Simulation summary

DFT-r2SCAN run on NaGeSbTe3 [P3m1] finished: total spin moment = 0.00 μB per formula unit
DFT-HSE06 run on Sc4Mn5RuSn2 [C2/m] (remark: another spin order may be lower) finished: net moment = 18.85 μB/formula unit